Calculated properties

| crystal | space group | theory | result |
|---|---|---|---|
| FeFrO8S2 | P-3 | r2SCAN+U | volume of the unit cell 190.2 Å³; number of formula units Z 1 |
| Cs2Sr2PAs | P4mm | mBEEF | unit cell volume 245.6 Å³; number of atoms in the cell 6 |
| barium lead hafnium oxide BaPbHf2O6 | Amm2 | DFT-r2SCAN | unit cell volume (20 atoms) 288.8 Å³ |
| potassium scandium hafnium oxide KScHf2O6 | Amm2 | MACE-MPA-0 (machine-learned potential) | unit cell volume 281.4 Å³; number of formula units Z 2 |